Calculations on Cu$_{2}$InF$_{8}$ (space group No. 12) with r2SCAN yield a normalized volume derivative of the magnetic moment, (V/M)(dM/dV) of 0.03 and a hydrostatic bulk modulus of 75.4 GPa.
With r2SCAN, we obtain for Y2Ni3PtGe4 (space group P-4m2) a normalized volume derivative of the magnetic moment, (V/M)(dM/dV) of 1.82 and a hydrostatic bulk modulus of 137 GPa.